Calculated properties

ZrAgZn2 (P4/mmm) | r2SCAN meta-GGA | calculated band gap 0.00 eV